Simulation summary

monoclinic ordered K<sub>1.5</sub>Na<sub>0.5</sub>PuO<sub>3</sub> [C2/c, #15] | r2SCAN | conduction-band density-of-states effective mass 10 m_0 | CB effective density of states at 300 K 8.4e+20 per cm³ | separation between the lowest conduction band and the next one of the same spin 0.00 eV | energy offset to the CBM of the other spin channel 1.21 eV | m<sub>h</sub>* 4.3 m_0 | valence band DOS mass 5.8 m_0
monoclinic K<sub>3</sub>BiPu<sub>2</sub>Te<sub>6</sub> [C2/m, #12] | r2SCAN+rVV10 | conduction-band density-of-states effective mass 9.8 m_0 | CB effective density of states at 300 K 7.7e+20 per cm³ | separation between the lowest conduction band and the next one of the same spin 0.02 eV | m<sub>h</sub>* 4.1 m_0 | valence band DOS mass 4.4 m_0 | valence band effective density of states N<sub>v</sub> at 300 K 2.3e+20 per cm³
monoclinic KLiMnO<sub>2</sub> [C2/m, #12] | r2SCAN+U | conduction-band density-of-states effective mass 0.50 m_0 | CB effective density of states at 300 K 8.8e+18 per cm³ | separation between the lowest conduction band and the next one of the same spin 1.73 eV | m<sub>h</sub>* 8.9 m_0 | valence band DOS mass 13 m_0 | valence band effective density of states N<sub>v</sub> at 300 K 1.2e+21 per cm³
monoclinic CaIn<sub>2</sub>F<sub>8</sub> [C2/m, #12] | r2SCAN | conduction-band density-of-states effective mass 0.60 m_0 | CB effective density of states at 300 K 1.2e+19 per cm³ | CB1–CB2 separation 2.65 eV | m<sub>h</sub>* 4.7 m_0 | valence band DOS mass 5.2 m_0 | valence band effective density of states N<sub>v</sub> at 300 K 3e+20 per cm³
orthorhombic RaLa<sub>2</sub>Cr<sub>2</sub>TiO<sub>9</sub> [Cmmm, #65] | r2SCAN+U | conduction-band density-of-states effective mass 10 m_0 | CB effective density of states at 300 K 8.4e+20 per cm³ | separation between the lowest conduction band and the next one of the same spin 0.14 eV | m<sub>h</sub>* 4.5 m_0 | valence band DOS mass 5.3 m_0 | valence band effective density of states N<sub>v</sub> at 300 K 3.1e+20 per cm³
MnInMoF6 [P-31c] | r2SCAN+U | conduction-band density-of-states effective mass 1.3 m_0 | CB effective density of states at 300 K 3.8e+19 per cm³ | separation between the lowest conduction band and the next one of the same spin 0.30 eV | energy offset to the CBM of the other spin channel 0.32 eV | m<sub>h</sub>* 3.3 m_0 | valence band DOS mass 3.1 m_0
TiOSCl6 [P-1] | r2SCAN+U+rVV10 | conduction-band density-of-states effective mass 7.6 m_0 | CB effective density of states at 300 K 5.2e+20 per cm³ | CB1–CB2 separation 0.01 eV | m<sub>h</sub>* 3.4 m_0 | valence band DOS mass 3.6 m_0 | valence band effective density of states N<sub>v</sub> at 300 K 1.7e+20 per cm³
monoclinic C<sub>3</sub>H<sub>5</sub>CuIN<sub>3</sub>S [P2<sub>1</sub>/c, #14] | r2SCAN+rVV10 | conduction-band density-of-states effective mass 5.3 m_0 | CB effective density of states at 300 K 3e+20 per cm³ | CB1–CB2 separation 0.00 eV | m<sub>h</sub>* 25 m_0 | valence band DOS mass 21 m_0 | valence band effective density of states N<sub>v</sub> at 300 K 2.4e+21 per cm³
orthorhombic CaGdCuSeS<sub>2</sub> [Cmcm, #63] | r2SCAN | conduction-band density-of-states effective mass 1.4 m_0 | CB effective density of states at 300 K 4.3e+19 per cm³ | separation between the lowest conduction band and the next one of the same spin 0.44 eV | m<sub>h</sub>* 1.2 m_0 | valence band DOS mass 2.4 m_0 | valence band effective density of states N<sub>v</sub> at 300 K 9.2e+19 per cm³
rhombohedral Na<sub>2</sub>TlPuCl<sub>6</sub> [R3, #146] | r2SCAN+rVV10 | conduction-band density-of-states effective mass 22 m_0 | CB effective density of states at 300 K 2.7e+21 per cm³ | separation between the lowest conduction band and the next one of the same spin 0.03 eV | energy offset to the CBM of the other spin channel 1.66 eV | valence band DOS mass 25 m_0 | valence band effective density of states N<sub>v</sub> at 300 K 3.2e+21 per cm³
LiBa2TcN4 [P21/m] | r2SCAN | conduction-band density-of-states effective mass 0.95 m_0 | CB effective density of states at 300 K 2.3e+19 per cm³ | CB1–CB2 separation 0.98 eV | m<sub>h</sub>* 4.8 m_0 | valence band DOS mass 8.4 m_0 | valence band effective density of states N<sub>v</sub> at 300 K 6.1e+20 per cm³
Na3Li2ReO6 [C2/m] | r2SCAN | conduction-band density-of-states effective mass 4.3 m_0 | CB effective density of states at 300 K 2.2e+20 per cm³ | CB1–CB2 separation 0.15 eV | m<sub>h</sub>* 4.6 m_0 | valence band DOS mass 12 m_0 | valence band effective density of states N<sub>v</sub> at 300 K 1e+21 per cm³
BaPt2S3 [P41212] | r2SCAN | conduction-band density-of-states effective mass 4.4 m_0 | CB effective density of states at 300 K 2.3e+20 per cm³ | CB1–CB2 separation 0.00 eV | m<sub>h</sub>* 1.3 m_0 | valence band DOS mass 1.2 m_0 | valence band effective density of states N<sub>v</sub> at 300 K 3.3e+19 per cm³
triclinic C<sub>16</sub>H<sub>14</sub>N<sub>4</sub>NiO<sub>6</sub>S<sub>4</sub> [P-1, #2] | r2SCAN+rVV10 | conduction-band density-of-states effective mass 4.4 m_0 | CB effective density of states at 300 K 2.3e+20 per cm³ | CB1–CB2 separation 0.02 eV | m<sub>h</sub>* 19 m_0 | valence band DOS mass 11 m_0 | valence band effective density of states N<sub>v</sub> at 300 K 9.4e+20 per cm³
monoclinic Li<sub>2</sub>Cr<sub>2</sub>O<sub>7</sub>·2H<sub>2</sub>O [Cc, #9] | r2SCAN | conduction-band density-of-states effective mass 16 m_0 | CB effective density of states at 300 K 1.6e+21 per cm³ | CB1–CB2 separation 0.00 eV | valence band DOS mass 24 m_0 | valence band effective density of states N<sub>v</sub> at 300 K 3e+21 per cm³ | VB1–VB2 splitting 0.00 eV
Al(SeH)Se [Pm] | r2SCAN+rVV10 | conduction-band density-of-states effective mass 1.4 m_0 | CB effective density of states at 300 K 4.2e+19 per cm³ | CB1–CB2 separation 0.05 eV | m<sub>h</sub>* 1.1 m_0 | valence band DOS mass 1.7 m_0 | valence band effective density of states N<sub>v</sub> at 300 K 5.5e+19 per cm³